linear response in PBEsol predicts that SrCu2Ga (R-3m) has an electron-phonon coupling strength of 0.42. r2SCAN with the coupling to phonons gives TiNb2 (C2/m) a γ (r2SCAN) of 18.82 mJ/(mol K²).